Computed values

NaCuSe2 in Pnnm, temperature: 600, bands: hse06, carriers: holes, doping: 19 | AMSET without the carriers' screening of phonons (r²SCAN's bands fitted to HSE06's, with spin-orbit coupling) | mobility of holes at 600 K by AMSET 18 cm²/(V s) | mobility of holes at 600 K by AMSET along the second-best axis 19 cm²/(V s) | share of polar phonons in the pure crystal's scattering of holes at 600 K 83 % | rate at which polar phonons scatter holes in the pure crystal at 600 K 76.7 per ps | mobility with 10¹⁹ holes per cm³ at 600 K by AMSET 14 cm²/(V s) | conductivity with 10¹⁹ holes per cm³ at 600 K by AMSET 22 S/cm
Ca2CoSi2 in C2/m | r²SCAN | magnetic moment 0.00 μB/atom
LiYbAlCl6 in P-31c | r²SCAN | mean Bader charge (Li) 0.91 e | mean Bader charge (Yb) 1.64 e | mean Bader charge (Al) 2.47 e | mean Bader charge (Cl) -0.84 e
MnVF6 in P-1 | HSE06 | sizes of the largest moments within atomic spheres (Mn) 4.22 μB | sizes of the largest moments within atomic spheres (V) 0.85 μB
La4SiAsS2 in P2/m | r²SCAN+rVV10 | elastic constant (C11) 122 GPa | elastic constant (C12) 39.4 GPa | elastic constant (C13) 51.8 GPa | elastic constant (C22) 129 GPa | elastic constant (C23) 54.7 GPa | elastic constant (C33) 115 GPa
monoclinic AgO | HSE06 with spin–orbit coupling | undoped Seebeck coefficient (best conducting, 600 K) -591 μV/K | undoped Seebeck coefficient (best conducting, 900 K) -384 μV/K | undoped Seebeck coefficient (second, 600 K) -4 μV/K | undoped Seebeck coefficient (second, 900 K) -7 μV/K | undoped Seebeck coefficient (third, 600 K) 320 μV/K | undoped Seebeck coefficient (third, 900 K) 191 μV/K
Cs5P5Se12 in P-4 | r²SCAN+rVV10 | energy above hull 0.0 meV/atom | cohesive energy 3.20 eV/atom | density 4.05 g/cm³
ScMnSi in P4/nmm, (100) surface, 3.7 Å film | SevenNet-l3i5 (machine-learned potential) | surface energy 1.93 J/m2
Ti2PtPd in Cmmm | GGA-PBEsol | theoretical band gap 0.00 eV
Am4Ti4O9S4 in Cm | r²SCAN | electrons per atom (filled shells, Am 6d) 1.2 | band centre from the Fermi level (filled shells, Am 6d) -4.83 eV | electrons per atom (filled shells, Am 5f) 6.4 | band centre from the Fermi level (filled shells, Am 5f) -0.80 eV | electrons per atom (filled shells, Ti 3d) 2.1 | band centre from the Fermi level (filled shells, Ti 3d) -4.89 eV
In3Sn2 in P-3m1 | GGA-PBEsol | lowest optical phonon at the zone centre (negative if imaginary) 48.23 cm⁻¹
MgHfCu4 in F-43m | r²SCAN | formation energy -0.15 eV/atom
Li3BC2 in C2/m | vdW-DF-cx | depth of a free layer's highest filled level below the vacuum's 4.24 eV | step in the vacuum level across a free layer 0.00 eV | theoretical excess of a free layer's band gap over the crystal's 0.00 eV | net moment of a free layer 0 μB per nm² | exfoliation energy 120.1 meV/Å²
Ti6MnFe in I4/mmm | r²SCAN | nearest neighbours (Ti–Fe) 2.56 Å | nearest neighbours (Ti–Mn) 2.56 Å | nearest neighbours (Ti–Ti) 2.86 Å
Ba3Sc2S6 in I4/mmm, holes | r²SCAN with spin–orbit coupling | Seebeck coefficient at 300 K (doping 1e+18 per cm³) 485 μV/K | Seebeck coefficient at 300 K (doping 1e+19 per cm³) 286 μV/K | Seebeck coefficient at 300 K (doping 1e+20 per cm³) 97 μV/K | Seebeck coefficient at 300 K (doping 1e+21 per cm³) 26 μV/K
Ti2TaMo3 in Cmmm | r²SCAN | states at the Fermi level per eV per atom of its element (Ti 3d) 1.45 | states at the Fermi level per eV per atom of its element (Ta 5d) 0.70 | states at the Fermi level per eV per atom of its element (Mo 4d) 1.42
CsCl-type TmAu in Pm-3m | r²SCAN | bulk modulus 104 GPa
(NO)(SO3Cl) in P2_1/c | r²SCAN+rVV10 shifted to the HSE06 gap | onset of direct absorption at 1 per μm 3.38 eV | theoretical onset above band gap 0.00 eV | onset of direct absorption at 10 per μm 3.39 eV | direct absorption at 589 nm 0.00 per μm | efficiency of an ideal solar cell 0.5 μm thick by direct absorption 1.8 %
ZnGa2S4 in P-42m | r²SCAN | band centre from the valence band top (filled shells, S 3p) -2.40 eV
Ca4H5(NH)(NH2) in Pmc2_1 | r²SCAN | magnetic moment 0.00 μB/atom
Sn3SSe5 in R3 | rVV10 | volume 26.5 Å³/atom
BaMg2Sb2 in P-3m1 | r²SCAN+rVV10 | bulk modulus 41 GPa
ZnFeGe2O6 in C2/c | r²SCAN+U | nearest neighbours (Ge–O) 1.72 Å | nearest neighbours (Zn–O) 1.98 Å | nearest neighbours (Fe–O) 2.10 Å
LaCuGa2Al4 in P4/mmm | r²SCAN | interband ε2 (0.5 eV) 63 | interband ε2 (0.75 eV) 53 | interband ε2 (1 eV) 31 | interband ε2 (1.25 eV) 34 | interband ε2 (1.5 eV) 30 | interband ε2 (2 eV) 22